Calculations on YTi<sub>2</sub>Zn<sub>9</sub> (R-3m) with r2SCAN yield an average Bader charge of Y of 1.62 e, an average Bader charge of Ti of 1.14 e and an average Bader charge of Zn of -0.43 e.

Calculations on Na2NpSe3 (C2/m) with r²SCAN+rVV10 yield an average Bader charge of Na of 0.86 e, an average Bader charge of Np of 1.92 e and an average Bader charge of Se of -1.21 e.

Calculations on YSn<sub>2</sub>Bi (P4/mmm) with r²SCAN+rVV10 yield an average Bader charge of Y of 1.60 e, an average Bader charge of Sn of -0.44 e and an average Bader charge of Bi of -0.72 e.

With r2SCAN, we obtain for Zr6PtC4 (Cmcm) an average Bader charge of Zr of 1.79 e, an average Bader charge of Pt of -2.30 e and an average Bader charge of C of -2.11 e.

With r2SCAN, we obtain for Ti2(PO4)2(SeO4) (Cc) an average Bader charge of Ti of 2.47 e, an average Bader charge of P of 3.91 e, an average Bader charge of Se of 3.12 e and an average Bader charge of O of -1.32 e.

Calculations on C<sub>5</sub>H<sub>4</sub>N<sub>4</sub>S (Ibam) with r²SCAN+rVV10 yield an average Bader charge of C of 0.58 e, an average Bader charge of H of 0.34 e, an average Bader charge of N of -1.08 e and an average Bader charge of S of 0.06 e.

Calculations on BaCaAu<sub>3</sub> (Cmcm) with r2SCAN yield an average Bader charge of Ba of 1.36 e, an average Bader charge of Ca of 1.42 e and an average Bader charge of Au of -0.93 e.

Calculations on Ba<sub>5</sub>MnN<sub>5</sub> (C2/m) with r2SCAN yield an average Bader charge of Ba of 1.24 e, an average Bader charge of Mn of 1.54 e and an average Bader charge of N of -1.51 e.

Calculations on Hg<sub>3</sub>GeTe<sub>2</sub>F<sub>6</sub> (P-3m1) with r²SCAN+rVV10 yield an average Bader charge of Hg of 0.40 e, an average Bader charge of Ge of 2.79 e, an average Bader charge of Te of 0.31 e and an average Bader charge of F of -0.77 e.

With r2SCAN, we obtain for Li8CeS6 (R-3) an average Bader charge of Li of 0.89 e, an average Bader charge of Ce of 1.97 e and an average Bader charge of S of -1.51 e.

Calculations on Ba<sub>3</sub>CaPt<sub>2</sub>O<sub>9</sub> (C2/c) with r2SCAN yield an average Bader charge of Ba of 1.62 e, an average Bader charge of Ca of 1.56 e, an average Bader charge of Pt of 1.73 e and an average Bader charge of O of -1.10 e.

Calculations on ScIrGe (P-62m) with r2SCAN yield an average Bader charge of Sc of 1.62 e, an average Bader charge of Ir of -1.17 e and an average Bader charge of Ge of -0.45 e.

With r2SCAN, we obtain for MgZr<sub>3</sub>Co<sub>2</sub> (P4/mmm) an average Bader charge of Mg of 1.19 e, an average Bader charge of Zr of 0.60 e and an average Bader charge of Co of -1.50 e.

Calculations on Sc2S3 (C2/c) with r2SCAN yield an average Bader charge of Sc of 1.88 e and an average Bader charge of S of -1.25 e.

With r²SCAN+rVV10, we obtain for C<sub>8</sub>H<sub>5</sub>Mn<sub>2</sub>NO<sub>8</sub> (P-1) an average Bader charge of N of -1.35 e, an average Bader charge of H of 0.42 e, an average Bader charge of Mn of 1.59 e, an average Bader charge of C of 0.80 e and an average Bader charge of O of -1.29 e.

Calculations on Pd<sub>5</sub>AlGe (P4/mmm) with r2SCAN yield an average Bader charge of Pd of -0.45 e, an average Bader charge of Al of 1.74 e and an average Bader charge of Ge of 0.50 e.

Calculations on Rb<sub>2</sub>KAg<sub>3</sub>Bi<sub>2</sub> (R-3m) with r²SCAN+rVV10 yield an average Bader charge of Rb of 0.72 e, an average Bader charge of K of 0.79 e, an average Bader charge of Ag of -0.23 e and an average Bader charge of Bi of -0.77 e.

With r²SCAN+rVV10, we obtain for C<sub>16</sub>H<sub>11</sub>MnN<sub>4</sub>O<sub>3</sub> (P-1) an average Bader charge of Mn of 1.03 e, an average Bader charge of C of 0.24 e, an average Bader charge of O of -1.21 e, an average Bader charge of N of -0.73 e and an average Bader charge of H of 0.16 e.

Calculations on ordered Mn<sub>3</sub>Ge<sub>0.5</sub>Si<sub>0.5</sub> (P4/mmm) with r2SCAN yield an average Bader charge of Mn of 0.26 e, an average Bader charge of Ge of -0.81 e and an average Bader charge of Si of -0.75 e.

With r²SCAN+rVV10, we obtain for Sc<sub>2</sub>OCl<sub>2</sub> (C2/m) an average Bader charge of Sc of 1.46 e, an average Bader charge of O of -1.40 e and an average Bader charge of Cl of -0.76 e.

With r²SCAN+rVV10, we obtain for C<sub>8</sub>H<sub>17</sub>N<sub>5</sub>O<sub>5</sub>Zn (C2) an average Bader charge of Zn of 1.35 e, an average Bader charge of C of 0.47 e, an average Bader charge of O of -1.27 e, an average Bader charge of N of -0.60 e and an average Bader charge of H of 0.25 e.

Calculations on BiTaO<sub>4</sub> (I4<sub>1</sub>/a) with r2SCAN yield an average Bader charge of Bi of 2.12 e, an average Bader charge of Ta of 2.89 e and an average Bader charge of O of -1.25 e.

Calculations on BaSc2(SeO3)4 (P-1) with r2SCAN yield an average Bader charge of Ba of 1.72 e, an average Bader charge of Sc of 2.17 e, an average Bader charge of Se of 2.09 e and an average Bader charge of O of -1.20 e.

With r²SCAN+U, we obtain for TlFeP3O9 (P1) an average Bader charge of Tl of 0.89 e, an average Bader charge of Fe of 1.59 e, an average Bader charge of P of 3.86 e and an average Bader charge of O of -1.56 e.

With r²SCAN+rVV10, we obtain for AuBi<sub>2</sub>As (R-3m) an average Bader charge of Au of -0.66 e, an average Bader charge of Bi of 0.60 e and an average Bader charge of As of -0.54 e.

With r²SCAN+rVV10, we obtain for RbTlSiS<sub>3</sub> (C2/m) an average Bader charge of Rb of 0.84 e, an average Bader charge of Tl of 0.61 e, an average Bader charge of Si of 2.68 e and an average Bader charge of S of -1.37 e.

With r2SCAN, we obtain for Ca<sub>3</sub>Ag<sub>2</sub>In (Cmmm) an average Bader charge of Ca of 1.33 e, an average Bader charge of Ag of -1.29 e and an average Bader charge of In of -1.41 e.

With r2SCAN, we obtain for W<sub>2</sub>AlSi (P4mm) an average Bader charge of W of -0.61 e, an average Bader charge of Al of 1.86 e and an average Bader charge of Si of -0.65 e.

With r2SCAN, we obtain for ordered Ga<sub>1.5</sub>Al<sub>0.5</sub>O<sub>3</sub> (R-3) an average Bader charge of Ga of 2.01 e, an average Bader charge of Al of 2.59 e and an average Bader charge of O of -1.43 e.

With r2SCAN, we obtain for Pb<sub>2</sub>GdSbO<sub>6</sub> (C2/m) an average Bader charge of Pb of 1.38 e, an average Bader charge of Gd of 2.17 e, an average Bader charge of Sb of 3.05 e and an average Bader charge of O of -1.33 e.

Calculations on MnFe<sub>2</sub> (Cmcm) with r2SCAN yield an average Bader charge of Mn of 0.22 e and an average Bader charge of Fe of -0.11 e.

Calculations on Gd4IrCd (F-43m) with r2SCAN yield an average Bader charge of Gd of 0.94 e, an average Bader charge of Ir of -2.50 e and an average Bader charge of Cd of -1.27 e.